Calculated properties

At the r2SCAN+U fit to orders level, Mn7O8 in Fm-3m (transition: Curie) shows a Weiss constant from a fit to ordered spin states of -329 K. According to r2SCAN, NbPdGe in Pnma has a D_calc of 9.49 g/cm^3, an E_hull (compound itself excluded from the hull) of 14 meV/atom, a cohesive energy of 5.32 eV atom⁻¹ and a total density of states (TDOS) at EF of 0.56 per eV per atom.